With hybrid DFT (HSE06), we obtain for Ca on Al's site next to Cl on O's site in α-Al2O3 in R-3c (remark: the host may rearrange around Cl_O(-1)) a pairing energy for n-type limit, EF = Ec (positive means attraction) of 0.38 eV.

Calculations on CaNi2Sn in R-3m with DFT (r2SCAN) yield a bulk modulus K of 71 GPa.

Calculations on AuSbTe in P-1 with hybrid DFT (HSE06) yield a calculated electronic band gap of 0.00 eV.

Calculations on ScTlTe2O8 in P-3m1 with MACE-MPA-0 (machine-learned potential) yield an average volume per atom of 19.4 Å^3/atom.

With r2SCAN+rVV10, we obtain for NdAuSb2 in P4/nmm an ε2^inter(3 eV) of 17 and an ε2^inter(5 eV) of 6.9.

With r2SCAN+U and HSE06, we obtain for MnScF7 in P2_1 a high-frequency dielectric constant of 2.65, a vibrational part of the static dielectric constant of 7.06, a n of 1.63, a birefringence of 0.029, an optical reflectivity at photon energies below Eg of 0.057 and an electronic polarizability of 9.14 Å³ per formula unit.

With RPA@r2SCAN, we obtain for HfW2C2 in R-3m (remark: doubtful: it includes the strain energy of another functional's geometry) a formation enthalpy of -0.42 eV/atom.

With DFT (r2SCAN), we obtain for SrCdBiH in P4/nmm a splitting of the top two valence bands of 0.00 eV.